First-principles data

BaNiP [P6<sub>3</sub>/mmc], element: Ni by r²SCAN => avg. screening shift (Ni 2p3/2) -0.23 eV
NiRhIr [Imm2], element: Ni by r²SCAN => avg. screening shift (Ni 2p3/2) -0.48 eV
YNi<sub>2</sub>Bi<sub>2</sub> [P-3m1], element: Ni by r²SCAN => avg. screening shift (Ni 2p3/2) -0.15 eV